First-principles data

DFT-r2SCAN run on AgZn₂Ga (space group R3m, No. 160) finished: minimum Zn–Ga interatomic distance = 2.72 Å, minimum Ag–Zn interatomic distance = 2.73 Å
r²SCAN+rVV10 run on Bi₂Se (space group P3̄m1, No. 164) finished: DOS(EF) (with SOC) = 0.08 per eV per atom
DFT-r2SCAN run on Yb2CuGe4O12 (space group P-1), at 600 K finished: lattice thermal conductivity = 2.3 W m-1 K-1, lattice thermal conductivity without isotope scattering = 2.3 W m-1 K-1, polycrystalline lattice thermal conductivity (100 nm grain size) = 1.9 W m-1 K-1, lattice thermal diffusivity αL = 0.77 mm²/s, isochoric heat capacity per unit volume = 2.92 MJ/(m³ K), heat-capacity-weighted anharmonic linewidth (% of frequency) = 4.4
DFT-r2SCAN run on Rh₂ZnIn₂ (space group Immm, No. 71) finished: Rh-site Vzz = -9.11 ×10²¹ V/m², Rh-site field-gradient asymmetry parameter = 0.08, Zn-site Vzz = 10.5 ×10²¹ V/m², Zn-site field-gradient asymmetry parameter = 0.76, Zn NQCC (absolute value) = 30.8 MHz, highest ν_NQR(Zn) = 8.48 MHz
r²SCAN+rVV10 run on C₆H₄F₃N (space group P2₁2₁2₁, No. 19) finished: conduction-band density-of-states effective mass = 2.1 m_0, effective density of states in the conduction band at 300 K = 7.4e+19 cm^-3, energy separation to the next conduction band = 0.00 eV, hole effective mass mh* = 9.7 m_0, mdh* = 11 m_0, effective valence band density of states (300 K) = 8.6e+20 cm^-3
DFT-r2SCAN run on Ni₅Si₃ (space group I4cm, No. 108) finished: average net Bader charge per Ni atom = -0.28 e, average net Bader charge per Si atom = 0.47 e
r²SCAN+rVV10 run on I4/mcm FeSn₂ (101) deposited on P6₃/mmc Be (101̄1) finished: ideal work of separation = 1.78 J/m2, shortest interatomic distance across the interface = 2.28 Å, V_CPD = -0.873 eV
DFT-r2SCAN run on LiY₃Rh₂ (space group P3̄m1, No. 164) finished: ρλ along the worst axis = 19.1 ×10⁻¹⁶ Ω m²